Q: What does r²SCAN+rVV10 give for TlSb3S5 in P21/c?
A: The shear modulus is 13 GPa and the E is 33 GPa.

Task: estimate the r2SCAN result for Sc7Sb2Te2 in Imm2.
Answer: shear modulus 35 GPa and E 90 GPa

Task: estimate the r2SCAN result for ScZrZn4 in Immm.
Answer: shear modulus 66.0 GPa, E 162 GPa, Poisson's ratio σ 0.23, density ρ 6.46 g cm⁻³, bulk modulus B 96.2 GPa and universal elastic anisotropy index 0.27

Task: estimate the r2SCAN result for V2Cr2C3 in Cmcm.
Answer: shear modulus 145 GPa and E 364 GPa

Task: estimate the r2SCAN result for Mg2Pt3Cu in Cmmm.
Answer: shear modulus 69.0 GPa, E 181 GPa, Poisson's ratio σ 0.31, density ρ 13.1 g cm⁻³, bulk modulus B 160 GPa and universal elastic anisotropy index 0.91

Q: What does r2SCAN give for Nd4Ge3S12 in R3c?
A: The shear modulus is 15.0 GPa, the E is 41.3 GPa, the Poisson's ratio σ is 0.38, the density ρ is 4.49 g cm⁻³, the bulk modulus B is 55.8 GPa and the universal elastic anisotropy index is 2.8.
When it is measured, the density is 4.59 g/cm³ (hexagonal, X-ray density).

Task: estimate the r2SCAN result for MgZrO3 in R-3.
Answer: shear modulus 77 GPa and E 198 GPa

Task: estimate the r2SCAN result for Zn5SeS4 in I-4m2.
Answer: shear modulus 34 GPa and E 90 GPa

Q: What does r2SCAN give for filled skutterudite SmFe4P12?
A: The shear modulus is 129 GPa, the E is 307 GPa, the Poisson's ratio σ is 0.19, the density ρ is 5.27 g cm⁻³, the bulk modulus B is 166 GPa and the universal elastic anisotropy index is 0.01.

Q: What does r2SCAN give for ThCr2Si2-type KNi2Se2?
A: The shear modulus is 25.3 GPa, the E is 63.8 GPa, the Poisson's ratio σ is 0.26, the density ρ is 5.18 g cm⁻³, the bulk modulus B is 43.2 GPa and the universal elastic anisotropy index is 0.35.

Task: estimate the r²SCAN+rVV10 result for TaIrTe4 in Cm.
Answer: shear modulus 19.1 GPa, E 49.2 GPa, Poisson's ratio σ 0.29, density ρ 9.12 g cm⁻³, bulk modulus B 31.7 GPa and universal elastic anisotropy index 7.0

Q: What does r2SCAN give for NaSn3Se6 in C2/m?
A: The shear modulus is 14 GPa and the E is 34 GPa.

Task: estimate the r²SCAN+U+rVV10 result for FeSeCl7 in P1.
Answer: shear modulus 7.5 GPa, E 18.8 GPa, Poisson's ratio σ 0.25, density ρ 2.66 g cm⁻³, bulk modulus B 12.7 GPa and universal elastic anisotropy index 0.14

Q: What does r²SCAN+rVV10 give for Sr3LaSb3 in Cc?
A: The shear modulus is 26.1 GPa, the E is 64.6 GPa, the Poisson's ratio σ is 0.24, the density ρ is 5.27 g cm⁻³, the bulk modulus B is 40.9 GPa and the universal elastic anisotropy index is 0.27.

Q: What does r²SCAN+rVV10 give for Y6Bi5Te7 in C222?
A: The shear modulus is 34 GPa and the E is 87 GPa.

Task: estimate the r²SCAN+rVV10 result for Sr3CaS4 in Cmmm.
Answer: shear modulus 37.6 GPa, E 92.2 GPa, Poisson's ratio σ 0.23, density ρ 3.42 g cm⁻³, bulk modulus B 56.3 GPa and universal elastic anisotropy index 0.50